DFT results

## Nb₄Mn₆SiGe [P3̄m1]
PBEsol results
cell volume (12 atoms): 157.8 Å³
volume per atom: 13.15 Å³

## rhombohedral KIO₃ [R3m]
r²SCAN+D4 results
cell volume (hexagonal axes): 262.8 Å³
number of atoms in the cell: 15
volume per atom: 17.52 Å³

## BaCaAu₂As₂ [Pnnm]
r²SCAN+rVV10 results
cell volume: 295.8 Å³
number of formula units Z: 2

## HgSnAs2 [Cm]
SevenNet-0 (machine-learned potential) results
cell volume: 241.3 Å³
number of atoms in the cell: 8